LuScO2 (R-3m) by DFT (r2SCAN) -> unit cell volume (hexagonal axes) 190.3 Å³, number of formula units Z 3, volume per atom 15.86 Å³
hexagonal Y3CdAlS7 (P63, No. 173) by PET-MAD-S 1.6 (machine-learned potential) -> unit cell volume 511.3 Å³, number of atoms in the cell 24
FeRh2In (Pm-3m) by DFT-PBEsol -> unit cell volume 234.1 Å³, number of atoms in the cell 16
trigonal YIn3O6 (P31m, No. 157) by DFT (r2SCAN) -> unit cell volume (30 atoms) 407.7 Å³, volume per atom 13.59 Å³
Cu3CrF12 (P21/m) by r2SCAN+U -> unit cell volume 376.6 Å³, number of atoms in the cell 32
Ni3Al5S (R-3m) by DFT (r2SCAN) -> unit cell volume (hexagonal axes) 1633 Å³, number of formula units Z 12
rhombohedral CuAg3SO (R3m, No. 160) by DFT-PBE -> unit cell volume (hexagonal axes) 370.5 Å³, number of atoms in the cell 18, volume per atom 20.59 Å³
cubic Rb2AgInF6 (Fm-3m, No. 225) by B1WC -> unit cell volume (40 atoms) 702.6 Å³
trigonal TaWS3Te (P3m1, No. 156) by PBE+D3(BJ) -> unit cell volume (Z = 1) 117.4 Å³
trigonal VWSiC3 (P3m1, No. 156) by mBEEF -> unit cell volume 68.56 Å³, number of formula units Z 1
tetragonal HoTi3Sn (P4/nmm, No. 129) by DFT (r2SCAN) -> unit cell volume (Z = 2) 211.3 Å³, volume per atom 21.13 Å³
BeIn2SiN4 (I-42m) by hybrid DFT (HSE06) -> unit cell volume (16 atoms) 185.3 Å³, volume per atom 11.58 Å³
trigonal Pb2Zn4SSe5 (P3m1, No. 156) by PET-OMat-S (machine-learned potential) -> unit cell volume 327.8 Å³, number of atoms in the cell 12
MnFe2Pd3 (P4/mmm) by hybrid DFT (HSE06) (remark: not the ground state; doubtful: it relaxed to a cell whose proportions differ from the given one's by over 8%) -> unit cell volume 89.17 Å³, number of atoms in the cell 6
monoclinic MoSn3S6Se2 (C2/m, No. 12) by rev-vdW-DF2 -> unit cell volume (24 atoms) 589.8 Å³
hexagonal AcAlSi (P-6m2, No. 187) by DFT-PBEsol -> unit cell volume 72.96 Å³, number of atoms in the cell 3
rhombohedral PbCdSeTe (R3m, No. 160) by PET-OMat-S (machine-learned potential) -> unit cell volume (hexagonal axes, Z = 3) 351.7 Å³
α-NbO2 by r2SCAN0 -> unit cell volume (Z = 32) 1108 Å³
trigonal Rb2TiSb2S6 (P-3, No. 147) by r2SCAN+rVV10 -> unit cell volume (Z = 1) 297.1 Å³
La2PdNiPb2 (P-6m2) by DFT-PBEsol -> unit cell volume 143.7 Å³, number of formula units Z 1
monoclinic GeSi4 (C2/m, No. 12) by GFN1-xTB (tight binding) -> unit cell volume 448.1 Å³, number of formula units Z 4
Mn2PdCu3O6 (C2) by PBE+U -> unit cell volume 282.5 Å³, number of formula units Z 2
monoclinic SrCoF5 (C2/c, No. 15) by PBE+U -> unit cell volume (Z = 4) 460.3 Å³, volume per atom 16.44 Å³
tetragonal NaLiGa2S4 (I-4, No. 82) by PET-MAD-S 1.6 (machine-learned potential) -> unit cell volume 347.3 Å³, number of formula units Z 2
Ni3Ge2 (P63/m) by DFT (r2SCAN) -> unit cell volume 754.2 Å³, number of atoms in the cell 60
Cs2RbRhF6 (R-3) by DFT (LDA) -> unit cell volume (hexagonal axes, Z = 3) 544.2 Å³
Sr2ScBiO6 (P4/mmm) by SevenNet-l3i5+D3(BJ) (machine-learned potential) -> unit cell volume 144.1 Å³, number of atoms in the cell 10
B1 PrAs by optB88-vdW -> unit cell volume 224.5 Å³, number of atoms in the cell 8
tetragonal GaBP2 (P-4m2, No. 115) by PET-OMat-S (machine-learned potential) -> unit cell volume 63.68 Å³, number of formula units Z 1
trigonal ZrSe2 (P-3m1, No. 164) by PET-OMat-S+D3(BJ) (machine-learned potential) -> unit cell volume 73.13 Å³, number of atoms in the cell 3
BaLaNiSbO6 (Cm) by DFT (r2SCAN) -> unit cell volume (20 atoms) 260.8 Å³, volume per atom 13.04 Å³
KScHf2O6 (P4/mmm) by MACE-MPA-0 (machine-learned potential) -> unit cell volume 134.9 Å³, number of atoms in the cell 10